Q: What does r2SCAN give for Aurivillius-phase barium bismuth titanate (Cmc2_1)?
A: The unit cell volume is 1253 Å³ and the number of formula units Z is 4.

Q: What does r2SCAN give for BeMnRbAs2 (I-4m2)?
A: The unit cell volume is 229.6 Å³ and the number of formula units Z is 2.

Q: What does SOGGA11 give for Pb2GeSn (Pmm2)?
A: The unit cell volume is 280.1 Å³ and the number of atoms in the cell is 8.

Q: What does vdW-DF-cx give for RuAl (P6_3/mmc)?
A: The unit cell volume is 55.72 Å³ and the number of formula units Z is 2.

Task: estimate the r2SCAN result for Nb3Mo3Al2 (Pmm2).
Answer: unit cell volume (8 atoms) 129.8 Å³

Q: What does r2SCAN give for AlV6Ge (Pm-3)?
A: The unit cell volume is 107.8 Å³ and the number of atoms in the cell is 8.

Task: estimate the r2SCAN result for UTaC2 (P63/mmc).
Answer: unit cell volume (Z = 2) 102.1 Å³

Q: What does PET-OMat-S (machine-learned potential) give for Ba3Sr2CaSi2Cl4 (C2)?
A: The unit cell volume is 818.6 Å³, the number of formula units Z is 2 and the volume per atom is 34.11 Å³.

Q: What does r2SCAN give for Ti2GaN (P63/mmc)?
A: The unit cell volume (8 atoms) is 103.1 Å³.

Q: What does LDA give for face-centered cubic cobalt metal?
A: The unit cell volume is 40.30 Å³, the number of atoms in the cell is 4 and the volume per atom is 10.07 Å³.

Q: What does PBEsol give for ScTaO4 (Pmn21)?
A: The unit cell volume (Z = 2) is 232.1 Å³.

Task: estimate the PET-MAD-S 1.6 (machine-learned potential) result for TiCdCu2Se4 (Fmm2).
Answer: unit cell volume (32 atoms) 743.9 Å³